{"compound": "crystalline MoN/a-HfSiO₄ stack, with 4.5 interfacial O atoms per nm²", "method": "r2SCAN meta-GGA", "remark": "a learned potential made the glass", "work function of the separated electrode [eV]": 5.397}
{"compound": "Y2PdTe", "space_group": "Cmcm", "method": "r²SCAN+rVV10", "stiffness coefficient c11 [GPa]": 104, "stiffness coefficient c12 [GPa]": 45.2, "stiffness coefficient c13 [GPa]": 62.2, "stiffness coefficient c22 [GPa]": 121, "stiffness coefficient c23 [GPa]": 61.0, "stiffness coefficient c33 [GPa]": 97.6}
{"compound": "MnF₄", "space_group": "P4₂/mnm", "experiment": "MnF4 (amorphous): Curie-Weiss temperature -10 K (90 to 295 K, magnetic susceptibility)", "method": "r²SCAN+U+rVV10", "T_ord (mean field) [K]": 21, "Curie-Weiss temperature θCW [K]": -20, "spin wave (SW) bandwidth WSW [meV]": 3.5, "fastest spin-wave speed [km/s]": 1.3, "minimum magnon velocity v_min [km/s]": 0.09}
{"compound": "Cr2FeNi3", "space_group": "P4/mmm", "method": "HSE06 hybrid DFT", "magnetization M [Bohr magnetons per atom]": 1.1}
{"compound": "CaPd5In2", "space_group": "Immm", "method": "r2SCAN meta-GGA", "CIE L*": 82, "color coordinate a*": -1, "CIE 1976 b* coordinate": 5, "metric chroma C*ab": 5}
{"compound": "D019 Ti3In", "space_group": "P63/mmc", "system": "(20-21) surface", "method": "DFT (PBEsol)", "surface energy per unit area [J m⁻²]": 1.9}
{"compound": "YScFe₄B₄", "space_group": "P4/mmm", "method": "r2SCAN meta-GGA", "number of electrons in occupied 2p states per B atom": 2.7, "barycentre of the filled part of the B 2p band referenced to the Fermi energy [eV]": -3.36}
{"compound": "WNi₅Pt₆", "space_group": "Immm", "method": "r2SCAN meta-GGA", "mean Bader charge on tungsten atoms [e]": 1.36, "mean Bader charge on nickel atoms [e]": 0.34, "mean Bader charge on platinum atoms [e]": -0.51}
{"compound": "BaMn₂O₃ (010) surface", "space_group": "Immm", "system": "outermost layer BaMn₂O₃, subsurface BaMn₂O₃", "method": "r²SCAN+U", "surface energy per unit area [J m⁻²]": 0.8}
{"compound": "ordered Sr₀.₅Ca₀.₅GeSe₂", "space_group": "P2/m", "system": "+2.4% biaxial strain in the (001) plane", "method": "DFT (PBEsol)", "remark": "without LO-TO splitting", "top zone-centre optical mode [cm-1]": 198}
{"compound": "ordered Mg₀.₅Hg₀.₂₅Zn₀.₂₅Te", "space_group": "P4̄m2", "method": "PET-MAD-S 1.6 (machine-learned potential)", "incompressibility [GPa]": 39}
{"compound": "BaSr₂GaO₄F", "space_group": "I4/mcm", "system": "point defect Si_Ga, in the growth that favours it most", "method": "r²SCAN with HSE06 band edges", "remark": "further charges may be stable", "formation energy for EF in the middle of the band gap [eV]": -0.32}